ordered Hf$_{0.5}$Zr$_{0.5}$O$_2$ (Pc), W replacing Hf adjacent to Y replacing Zr, ordered alloy; PBE0 (remark: some electrons of W_Hf–Y_Zr(-4) may be the host's own; some electrons of W_Hf–Y_Zr(-5) may be the host's own); transition level above valence band (-4/-5) 5.80 eV
CoCd4Po5 (I-4); r2SCAN meta-GGA; Neel temperature 57 K; mean field temperature 74 K; Curie Weiss temperature -79 K; magnon bandwidth 14 meV; fastest magnon speed 10 km/s; slowest magnon speed 7.4 km/s